DFT (r2SCAN) gives FeNi2Zn (I4/mmm) a mean Fe Bader volume of 10.8 Å3, a mean Ni Bader volume of 12.0 Å3 and a mean Zn Bader volume of 11.1 Å3. DFT (r2SCAN) gives VPt5P (P4/mmm) a mean V Bader volume of 9.4 Å3, a mean Pt Bader volume of 17.1 Å3 and a mean P Bader volume of 10.9 Å3. DFT (r2SCAN) predicts that MnNiCuGa (F-43m) has a mean Mn Bader volume of 11.2 Å3, a mean Ni Bader volume of 12.6 Å3, a mean Cu Bader volume of 12.2 Å3 and a mean Ga Bader volume of 13.5 Å3. DFT (r2SCAN) predicts that LiNdP4N8 (Pnma) has a mean Li Bader volume of 3.0 Å3, a mean Nd Bader volume of 17.2 Å3, a mean P Bader volume of 3.4 Å3 and a mean N Bader volume of 15.5 Å3. r2SCAN+U predicts that Ba3MnTa4O15 (P4/mbm) has a mean Ba Bader volume of 22.1 Å3, a mean Mn Bader volume of 6.7 Å3, a mean Ta Bader volume of 9.0 Å3 and a mean O Bader volume of 13.3 Å3. DFT (r2SCAN) predicts that Ag8As (I4/mmm) has a mean Ag Bader volume of 17.2 Å3 and a mean As Bader volume of 19.7 Å3. DFT (r2SCAN) gives Co2RhS4 (Imma) a mean Co Bader volume of 11.1 Å3, a mean Rh Bader volume of 13.5 Å3 and a mean S Bader volume of 19.1 Å3. r2SCAN+rVV10 gives Lu2MnSe4 (Fd-3m) a mean Lu Bader volume of 14.4 Å3, a mean Mn Bader volume of 15.8 Å3 and a mean Se Bader volume of 34.6 Å3. r2SCAN+rVV10 predicts that CsK3ZnSb2 (P63/mmc) has a mean Cs Bader volume of 44.5 Å3, a mean K Bader volume of 25.6 Å3, a mean Zn Bader volume of 29.2 Å3 and a mean Sb Bader volume of 63.9 Å3. DFT (r2SCAN) gives ScZn4Ga2 (Cmmm) a mean Sc Bader volume of 12.9 Å3, a mean Zn Bader volume of 15.0 Å3 and a mean Ga Bader volume of 19.8 Å3. DFT (r2SCAN) gives Hf2Zn2Ga (C2/m) a mean Hf Bader volume of 16.2 Å3, a mean Zn Bader volume of 17.7 Å3 and a mean Ga Bader volume of 18.6 Å3. DFT (r2SCAN) gives CaRhPdGe2 (I-4m2) a mean Ca Bader volume of 13.6 Å3, a mean Rh Bader volume of 20.1 Å3, a mean Pd Bader volume of 19.6 Å3 and a mean Ge Bader volume of 18.8 Å3. DFT (r2SCAN) gives Y3TcO7 (C2221) a mean Y Bader volume of 12.5 Å3, a mean Tc Bader volume of 9.9 Å3 and a mean O Bader volume of 13.9 Å3. DFT (r2SCAN) predicts that Cu2FeTi3S8 (R-3m) has a mean Cu Bader volume of 13.3 Å3, a mean Fe Bader volume of 10.1 Å3, a mean Ti Bader volume of 9.0 Å3 and a mean S Bader volume of 23.1 Å3. DFT (r2SCAN) gives Y2TiIr4Si3 (P-4m2) a mean Y Bader volume of 14.5 Å3, a mean Ti Bader volume of 10.0 Å3, a mean Ir Bader volume of 23.9 Å3 and a mean Si Bader volume of 11.9 Å3. DFT (r2SCAN) gives La4RuPt (C2/c) a mean La Bader volume of 27.4 Å3, a mean Ru Bader volume of 35.8 Å3 and a mean Pt Bader volume of 38.6 Å3.